Calculated properties

monoclinic Sn2SeS (P2_1/m) was studied in r²SCAN+rVV10, where its volume of the unit cell (8 atoms) equals 207.2 Å³.
Within r2SCAN, triclinic Li3BiO3 (lithium bismuth oxide) (P-1) is found to have a volume of the unit cell (Z = 8) of 692.7 Å³.
Within PET-OMat-S (machine-learned potential), monoclinic intermetallic WMo3 (C2/m) is found to have a volume of the unit cell of 254.2 Å³ and a number of atoms in the cell of 16.
Within r²SCAN+U+rVV10, triclinic CoInTeO5 (P-1) is found to have a volume of the unit cell of 386.9 Å³, a number of formula units Z of 4 and a volume per atom of 12.09 Å³.
hexagonal intermetallic SrAuAg (P-6m2) was studied in LDA, where its volume of the unit cell (Z = 1) equals 71.18 Å³.
Within r²SCANh, tetragonal Ag4TeO5 (I4/m) is found to have a volume of the unit cell (Z = 2) of 275.4 Å³ and a volume per atom of 13.77 Å³.
LiYNiSn (F-43m) was studied in r2SCAN, where its volume of the unit cell equals 277.6 Å³ and its number of atoms in the cell equals 16.
Within r2SCAN, WRhNi4 (F-43m) is found to have a volume of the unit cell (Z = 4) of 279.0 Å³ and a volume per atom of 11.63 Å³.
Within r2SCAN, tetragonal intermetallic Tb3Ga2 (I4/mcm) is found to have a volume of the unit cell (80 atoms) of 2018 Å³ and a volume per atom of 25.22 Å³.
Within PBE, CdMnS2 (P3m1) (remark: not the ground state) is found to have a volume of the unit cell of 96.39 Å³ and a number of atoms in the cell of 4.
Within r2SCAN, orthorhombic Cu2Ni5O8 (copper nickel oxide) (Immm) is found to have a volume of the unit cell of 283.8 Å³ and a number of formula units Z of 2.
A15 Nb3Sn was studied in HSE12s, where its volume of the unit cell (8 atoms) equals 147.4 Å³.